{"compound": "CaSb4Te7(10-12) slab", "space_group": "#164", "method": "r2SCAN+rVV10", "surface energy [J/m²]": 0.5}
{"compound": "Hf3TiIn", "space_group": "Imm2", "system": "+2% uniaxial strain along [100]", "method": "PBEsol", "lowest optical phonon at the zone centre (negative if imaginary) [cm⁻¹]": 52.69}
{"compound": "Ni3PdTi2HfSb4", "space_group": "#6", "method": "vdW-DF", "density of states within about 0.4 eV of the Fermi level [states/eV per atom]": 0.480}
{"compound": "Ba4Se3Br", "space_group": "I4/mmm", "method": "r2SCAN+rVV10", "shear modulus [GPa]": 21, "Young's modulus [GPa]": 54}